Simulation summary

compound; symmetry; functional; drop in electron drift velocity from its peak to its value at twice the peak field [%]; peak drift velocity vp of electrons [10⁷ cm/s]; electric field to reach 90% of the maximum electron drift velocity [kV/cm]; MC-simulated electron mobility μn along the applied field [cm²/Vs]; field Ep at the maximum of the electron velocity-field characteristic [kV/cm]; mean electron energy ⟨E⟩ (F = 100 kV/cm) [eV]
AgCdInS3; Cm; ensemble Monte Carlo (on r2SCAN's valleys corrected by HSE06); 28; 2.02; 32; 800; 43; 0.981